Calculated properties

Task: estimate the r²SCAN result for La6NiGe2 (space group P-62m).
Answer: σ_abs/V for a small spherical nanoparticle in water at λ = 400–700 nm 16 μm²/μm³ and σ_abs/V for a small spherical nanoparticle in water at λ = 700–1350 nm 4.9 μm²/μm³

Task: estimate the r²SCAN result for cubic Mn-Ru compound MnRu (space group Pm-3m, cubic).
Answer: σ_abs/V for a small spherical nanoparticle in water at λ = 400–700 nm 10 μm²/μm³ and σ_abs/V for a small spherical nanoparticle in water at λ = 700–1350 nm 4.3 μm²/μm³

Task: estimate the r²SCAN result for trigonal uranium sesquinitride (space group P-3m1, trigonal).
Answer: σ_abs/V for a small spherical nanoparticle in water at λ = 400–700 nm 8.6 μm²/μm³ and σ_abs/V for a small spherical nanoparticle in water at λ = 700–1350 nm 8.2 μm²/μm³

Task: estimate the r²SCAN result for orthorhombic Y2ScRhAl3Ge2 (space group Amm2, orthorhombic).
Answer: σ_abs/V for a small spherical nanoparticle in water at λ = 400–700 nm 10 μm²/μm³ and σ_abs/V for a small spherical nanoparticle in water at λ = 700–1350 nm 3.5 μm²/μm³

Task: estimate the r²SCAN result for tetragonal La-Pd-Ga-Bi compound La2Pd4Ga3Bi (space group P-4m2, tetragonal).
Answer: σ_abs/V for a small spherical nanoparticle in water at λ = 400–700 nm 25 μm²/μm³ and σ_abs/V for a small spherical nanoparticle in water at λ = 700–1350 nm 4.8 μm²/μm³

Q: What does r²SCAN give for tetragonal Sr-Cu-Ga compound SrCu9Ga4 (space group I4/mcm, tetragonal)?
A: The σ_abs/V for a small spherical nanoparticle in water at λ = 400–700 nm is 20 μm²/μm³ and the σ_abs/V for a small spherical nanoparticle in water at λ = 700–1350 nm is 4.0 μm²/μm³.

Task: estimate the r²SCAN result for orthorhombic Ca-Zn compound CaZn (space group Pnma, orthorhombic).
Answer: σ_abs/V for a small spherical nanoparticle in water at λ = 400–700 nm 49 μm²/μm³ and σ_abs/V for a small spherical nanoparticle in water at λ = 700–1350 nm 4.0 μm²/μm³

Q: What does r²SCAN give for rhombohedral Ca-Pd-Cu-Ga compound CaPdCu2Ga4 (space group R-3m, rhombohedral)?
A: The σ_abs/V for a small spherical nanoparticle in water at λ = 400–700 nm is 20 μm²/μm³ and the σ_abs/V for a small spherical nanoparticle in water at λ = 700–1350 nm is 3.6 μm²/μm³.

Task: estimate the r²SCAN result for VWMo3 (space group Cmcm).
Answer: σ_abs/V for a small spherical nanoparticle in water at λ = 400–700 nm 10 μm²/μm³ and σ_abs/V for a small spherical nanoparticle in water at λ = 700–1350 nm 3.9 μm²/μm³

Task: estimate the r²SCAN result for monoclinic zirconium telluride (Zr3Te) (space group P21/m, monoclinic).
Answer: σ_abs/V for a small spherical nanoparticle in water at λ = 400–700 nm 14 μm²/μm³ and σ_abs/V for a small spherical nanoparticle in water at λ = 700–1350 nm 5.2 μm²/μm³

Q: What does r²SCAN give for monoclinic La-Ir-Ag compound La8IrAg2 (space group C2/m, monoclinic)?
A: The σ_abs/V for a small spherical nanoparticle in water at λ = 400–700 nm is 19 μm²/μm³ and the σ_abs/V for a small spherical nanoparticle in water at λ = 700–1350 nm is 3.7 μm²/μm³.

Q: What does r²SCAN give for orthorhombic lutetium ruthenium hydride (LuRuH4) (space group Ama2, orthorhombic)?
A: The σ_abs/V for a small spherical nanoparticle in water at λ = 400–700 nm is 14 μm²/μm³ and the σ_abs/V for a small spherical nanoparticle in water at λ = 700–1350 nm is 4.5 μm²/μm³.